crystal, symmetry, theory, remark, ΔE_mix vs. C2/m Ti2N2O and C2/m Zr2N2O [meV atom⁻¹]
TiZrN2O, C2/m, LDA, doubtful: it includes the strain energy of another functional's geometry, -51.39